DFT results

Task: estimate the r2SCAN+rVV10 result for BaSSe2 in P-421m.
Answer: energy above hull 52 meV/atom, cohesive energy 3.91 eV/atom and density 4.96 g/cm³

Q: What does DFT-r2SCAN give for B2Na2O6Sn in R-3?
A: The energy above hull is 0.0 meV/atom, the cohesive energy is 5.47 eV/atom, the density is 3.96 g/cm³ and the formation energy with spin-orbit coupling is -2.298 eV/atom.

Q: What does r2SCAN+rVV10 give for Cl8H2LiPu in P-1?
A: The energy above hull is 36 meV/atom, the cohesive energy is 3.15 eV/atom, the density is 3.21 g/cm³ and the formation energy with spin-orbit coupling is -1.467 eV/atom.

Q: What does DFT-r2SCAN give for Cd2GeP4 in Pnma?
A: The energy above hull is 31 meV/atom, the cohesive energy is 2.95 eV/atom and the density is 4.56 g/cm³.